PaLi$_2$S$_3$ (space group C2/m, #12)
functional: r2SCAN shifted to the HSE06 gap
long-wavelength refractive index: 2.30
electronic dielectric constant: 5.30
RI at 589 nm: 2.48
long-wavelength refractive-index anisotropy: 0.102
birefringence (λ = 589 nm): 0.237
direct absorption onset at α = 1 μm⁻¹: 1.96 eV

TiCa$_2$O$_4$ (space group Pnma, #62), Ti$_{i}$, in the growth limit that most favours this defect
functional: r2SCAN with HSE06 band edges
remark: further charges may be stable
formation energy at the VBM for charge state +4: -10.69 eV
formation energy at the VBM for charge state +3: -8.34 eV
formation energy at the VBM for charge state +2: -5.04 eV
formation energy at the VBM for charge state +1: -1.08 eV
formation energy at the VBM for charge state 0: 3.97 eV

Mn$_2$TlCs$_3$Cl$_8$ (space group P$\bar{3}$m1, #164)
functional: r2SCAN+U+rVV10
Tl-site V$_{zz}$: -7.46 ×10²¹ V/m²
thallium electric field gradient (EFG) asymmetry parameter: 0.00
Mn-site V$_{zz}$: -3.74 ×10²¹ V/m²
manganese electric field gradient (EFG) asymmetry parameter: 0.00
magnitude of C$_Q$(Mn): 29.8 MHz
highest-frequency Mn NQR line: 8.95 MHz

CdMgSe$_2$ (space group Pc, #7)
functional: r2SCAN+rVV10
high-frequency edge of the phonon DOS: 329 cm^-1
highest Γ-point LO phonon wavenumber: 329 cm^-1
mean vibrational frequency: 153 cm^-1
equivalent Debye temperature for the first phonon frequency moment: 293 K
largest phonon band gap: 32 cm^-1
E$_{ZPE}$: 28.4 meV/atom

TaZr$_2$S$_5$Te (space group Cm, #8), +1% biaxial strain in (001), no Poisson relaxation
functional: HSE06+D3(BJ)
calculated band gap: 0.00 eV

Ti3Mn2Al (space group P4/mmm)
functional: r²SCAN
worst-axis resistivity scaling figure of merit ρ$_0$ × λ: 54.5 ×10⁻¹⁶ Ω m²

CuSeO$_4$ (space group Pnma, #62)
functional: r²SCAN
ΔE$_{hull}$: 0.0 meV/atom
cohesion energy: 3.66 eV/atom
calculated density: 4.61 g cm⁻³

tau-boride Co$_{21}$Ta$_2$B$_6$
functional: r²SCAN
magnetisation μ$_{0M}$: 1.01 T
spin polarization P at the Fermi energy: -40 %

Ag$_3$SeO$_4$F (space group P$\bar{4}$3m, #215)
functional: r²SCAN
first moment of the normalized silver partial phonon density of states: 69 cm^-1
first moment of the normalized selenium partial phonon density of states: 321 cm^-1
first moment of the normalized oxygen partial phonon density of states: 412 cm^-1
first moment of the normalized fluorine partial phonon density of states: 180 cm^-1

γ-MnO2 (space group C2/m)
functional: r2SCAN+U
elastic constant C$_{46}$: 5.4 GPa

AgAu2GeSe4 (space group #23)
functional: r2SCAN+rVV10
volume-normalized absorption cross section of a small nanosphere in water (400–700 nm): 7.3 μm²/μm³
volume-normalized absorption cross section of a small nanosphere in water (700–1350 nm): 6.1 μm²/μm³

Cs2SnI6 (space group Fm-3m), holes
functional: HSE06+SOC
Seebeck coefficient (1e+18 cm⁻³ doping, 900 K): -109 μV K⁻¹
Seebeck coefficient (1e+19 cm⁻³ doping, 900 K): 434 μV K⁻¹
Seebeck coefficient (1e+20 cm⁻³ doping, 900 K): 318 μV K⁻¹
Seebeck coefficient (1e+21 cm⁻³ doping, 900 K): 145 μV K⁻¹